{"formula": "ZnSiAs₂", "sg": "R3m, #160", "xc": "PBE", "unit-cell volume (hexagonal axes, Z = 3) [Å³]": 270.5}
{"formula": "RhSc2AlS6", "sg": "R-3", "xc": "PET-OMat-S (machine-learned potential)", "unit cell volume (hexagonal axes) [Å³]": 572.6, "number of atoms in the cell": 30, "volume per atom [Å³]": 19.09}
{"formula": "Ir₇Tc₂C", "sg": "P3m1, #156", "xc": "r²SCAN", "unit-cell volume [Å³]": 133.3, "number of atoms in the cell": 10}
{"formula": "TaGaO₄", "sg": "F4̄3m, #216", "xc": "mBEEF", "unit cell volume [Å³]": 593.5, "number of atoms in the cell": 24}
{"formula": "CaRb₂F₄", "sg": "I4/mmm, #139", "xc": "r²SCAN+rVV10", "cell volume V (Z = 2) [Å³]": 268.9}
{"formula": "LaYMn2Os2P4", "sg": "C222", "xc": "MACE-MPA-0 (machine-learned potential)", "unit cell volume [Å³]": 318.1, "number of formula units Z": 2}
{"formula": "CaCs₂I₃Cl", "sg": "Immm, #71", "xc": "r²SCAN+D3(BJ)", "unit cell volume (14 atoms) [Å³]": 635.6}
{"formula": "Al4N3As", "sg": "Amm2", "xc": "PBE", "volume of the unit cell (Z = 2) [Å³]": 213.6}
{"formula": "CuPt₂Ta", "sg": "I4/mmm, #139", "xc": "HISS", "unit cell volume (Z = 2) [Å³]": 116.8}
{"formula": "Zn₂CdMg₂S₅", "sg": "I4̄m2, #119", "xc": "PBEsol", "unit-cell volume [Å³]": 431.1, "number of formula units Z": 2, "volume per atom [Å³]": 21.55}
{"formula": "Zr₂SbP", "sg": "P6₃/mmc, #194", "xc": "PET-OMat-S (machine-learned potential)", "cell volume [Å³]": 171.0, "number of formula units Z": 2}
{"formula": "CuPt", "sg": "P4/nmm, #129", "xc": "r²SCAN", "unit cell volume [Å³]": 53.78, "number of formula units Z": 2}
{"formula": "TiBr₂", "sg": "P3̄m1, #164", "xc": "r²SCANh", "volume of the unit cell (3 atoms) [Å³]": 84.66}
{"formula": "In₈Zn₈Sb₈HTe₈", "sg": "Cm, #8", "xc": "r²SCAN+rVV10", "volume of the conventional unit cell [Å³]": 2005, "number of atoms in the cell": 66}
{"formula": "In₂GaNaI₆", "sg": "R3̄, #148", "xc": "PET-MAD-S 1.6 (machine-learned potential)", "volume of the unit cell (hexagonal axes, Z = 3) [Å³]": 1175, "volume per atom [Å³]": 39.18}
{"formula": "Si₂GeSn", "sg": "R3m, #160", "xc": "PBEsol", "unit cell volume (hexagonal axes) [Å³]": 287.4, "number of formula units Z": 3, "volume per atom [Å³]": 23.95}
{"formula": "CdSb2", "sg": "Pna21", "xc": "r²SCAN+rVV10", "volume of the conventional unit cell [Å³]": 424.6, "number of atoms in the cell": 12, "volume per atom [Å³]": 35.38}
{"formula": "Sn₂Ga₄TeS", "sg": "I4̄, #82", "xc": "PBEsol", "volume of the conventional unit cell [Å³]": 433.2, "number of formula units Z": 2}
{"formula": "In₂PAs", "sg": "P3m1, #156", "xc": "GFN1-xTB (tight binding)", "volume of the unit cell [Å³]": 327.2, "number of formula units Z": 3, "volume per atom [Å³]": 27.27}
{"formula": "Sc4SbTe4", "sg": "C2/m", "xc": "r²SCAN+rVV10", "volume of the conventional unit cell (18 atoms) [Å³]": 497.2}
{"formula": "triclinic rubrene (C42H28)", "sg": "P-1", "xc": "r²SCAN+rVV10", "cell volume (Z = 1) [Å³]": 652.9}
{"formula": "Ag₃Nb", "sg": "Fm3̄m, #225", "xc": "r²SCAN", "unit-cell volume (Z = 4) [Å³]": 276.5}
{"formula": "Cr₂Mn₂BaF₁₂", "sg": "P4̄m2, #115", "xc": "r²SCAN", "unit cell volume (17 atoms) [Å³]": 259.1}
{"formula": "Cd4HgSeTe4", "sg": "P1", "xc": "PBEsol", "volume of the conventional unit cell [Å³]": 330.3, "number of atoms in the cell": 10}
{"formula": "Zr2GaSeS3", "sg": "C2/m", "xc": "PET-OMat-S (machine-learned potential)", "unit cell volume [Å³]": 690.0, "number of atoms in the cell": 28}
{"formula": "PtZrHfP", "sg": "P2₁/m, #11", "xc": "PBE", "conventional cell volume [Å³]": 145.3, "number of atoms in the cell": 8}
{"formula": "Ba4Sr3In", "sg": "P4/mmm", "xc": "r²SCAN", "cell volume V (Z = 1) [Å³]": 450.6}
{"formula": "WMo₃N₄", "sg": "P6̄m2, #187", "xc": "PET-OMat-S (machine-learned potential)", "volume of the conventional unit cell [Å³]": 81.75, "number of formula units Z": 1}
{"formula": "Th2S3-type Ti₂O₃", "xc": "SevenNet-0 (machine-learned potential)", "unit cell volume [Å³]": 183.9, "number of formula units Z": 4, "volume per atom [Å³]": 9.193}
{"formula": "Ru₄Mg₄Y₅", "sg": "I4/m, #87", "xc": "r²SCAN", "unit cell volume (26 atoms) [Å³]": 554.1, "volume per atom [Å³]": 21.31}
{"formula": "La3Sc2AlO9", "sg": "P-3c1", "xc": "r²SCAN", "volume of the conventional unit cell [Å³]": 374.1, "number of atoms in the cell": 30}
{"formula": "C₁₂H₂₄N₂S₂", "sg": "P1̄, #2", "xc": "HSE06+D3", "unit cell volume [Å³]": 357.7, "number of atoms in the cell": 40}